DFT results

At the hybrid DFT (HSE06) level, titanium-site carbon in a-Ti$_{33.33}$O$_{66.67}$ (remark: this method missed its lab check; a learned potential made the glass; only 2 of 6 sites gave a value) shows a site-to-site standard deviation of the vertical transition level (+1 → 0) relative to the valence band maximum of 0.14 eV.

At the hybrid DFT (HSE06) level, tantalum-site lutetium in a-Ta$_{28.57}$O$_{71.43}$ (remark: this method missed its lab check; a learned potential made the glass; only 3 of 6 sites gave a value) shows a site-to-site standard deviation of the vertical transition level (-2 → -1) relative to the valence band maximum of 0.28 eV.

At the hybrid DFT (HSE06) level, oxygen-site carbon in a-Sr$_{20}$Ti$_{20}$O$_{60}$ (remark: this method missed its lab check; a learned potential made the glass) shows a site-to-site standard deviation of the vertical transition level (+2 → +1) relative to the valence band maximum of 0.22 eV, a site-to-site standard deviation of the vertical transition level (+1 → +2) relative to the valence band maximum of 0.23 eV, a site-to-site standard deviation of the vertical transition level (+1 → 0) relative to the valence band maximum of 0.24 eV, a site-to-site standard deviation of the vertical transition level (0 → +1) relative to the valence band maximum of 0.16 eV, a site-to-site standard deviation of the vertical transition level (-1 → 0) relative to the valence band maximum of 0.15 eV and a site-to-site standard deviation of the vertical transition level (-1 → -2) relative to the valence band maximum of 0.13 eV.

According to hybrid DFT (HSE06), Se on Si's site in amorphous Si3N4 (remark: this method missed its lab check in oxides; a learned potential made the glass; only 3 of 6 sites gave a value) has a site-to-site standard deviation of the vertical transition level (0 → -1) relative to the valence band maximum of 0.58 eV.